r2SCAN+rVV10 gives Y₅BiTe₄ in Immm an interband part of Im ε(ω) at a photon energy of 3 eV of 5.6 and an interband part of Im ε(ω) at a photon energy of 5 eV of 9.5.
PBEsol gives TaW₂Si₆ in C222 a volume per atom of 13.6 Å^3/atom.
B1WC predicts that CsRbK₂I₄ in P2/m (pressure: 1 GPa) has a calculated lowest direct band-gap energy E_dir of 4.974 eV.
HSE06+SOC predicts that negative charge carriers (e⁻) in CaSn₄Te₅ in I4/mmm has a thermoelectric power at 900 K and a carrier density of 1e+18 cm⁻³ of 65 μV K⁻¹, a thermoelectric power at 900 K and a carrier density of 1e+19 cm⁻³ of -187 μV K⁻¹, a thermoelectric power at 900 K and a carrier density of 1e+20 cm⁻³ of -221 μV K⁻¹ and a thermoelectric power at 900 K and a carrier density of 1e+21 cm⁻³ of -126 μV K⁻¹.